DFT results

When Pd3RuSi8 in Pm-3m is calculated with SevenNet-0 (machine-learned potential), the volume is 16.0 Å³/atom.

When Sr2BN2I in P21/m (at 600 K) is calculated with r2SCAN, the median speed (heat carriers) is 1.6 km/s.

When KSb3S6 in C2/c is calculated with r2SCAN, the density is 3.52 g/cm³ and the cohesive energy is 3.10 eV/atom.

When TbCuW2O8 in P-1 is calculated with r2SCAN (remark: 4f levels left out), the calculated band gap is 1.55 eV.